[phonons alone in r2SCAN, at 300 K] C4 O1 Zr5 (space group R-3m): mean free path of electrons at 300 K in r2SCAN, with any correction for spin-orbit coupling = 2.6 nm, phonon-limited resistivity at 300 K in r2SCAN, with any correction for spin-orbit coupling = 64.26 μΩ cm